Simulation summary

When KRhSe₂ (potassium rhodium selenide) (R3̄m) is calculated with PBEsol, the lowest zone-center optical phonon frequency (negative if imaginary) is 103.3 1/cm. We ran PET-OMAD-S (machine-learned potential) on InGa₃Al₂N₆ (indium gallium aluminum nitride) (Cm) and found that its volume per atom is 12 Å^3/atom.